Calculations on Bi2CsF7 (Cmmm) with HSE06+BSE yield an Eb^exc of the direct-exciton ground state of 1.002 eV, an energy of the first bright exciton of 3.899 eV and a RI at 589 nm (incl. excitons) of 1.897. With GGA-PBEsol, we obtain for Pb6Se2S3 (C2) an atomic volume of 28 Å³/atom. Calculations on the N self-interstitial (N_i) in Mg2CaN2 (P-3m1) with r²SCAN with HSE06 band edges yield a trap level Et − Ev (-1/-3) of 3.16 eV. With HSE, we obtain for Nb incorporated on the Hf sublattice (Nb_Hf) in tetragonal HfSrO3 (remark: The perfect crystal gains by a distortion that a defect or a carrier set off in another calculation, so it is probably unstable at 0 K, and these numbers are for the undistorted form) a trap level Et − Ev (+1/0) of 4.13 eV, a trap depth Ec − Et (+1/0) of 1.59 eV, a trap level Et − Ev (0/-1) of 4.70 eV, a trap depth Ec − Et (0/-1) of 1.02 eV, a trap level Et − Ev (-1/-2) of 5.37 eV and a trap depth Ec − Et (-1/-2) of 0.36 eV.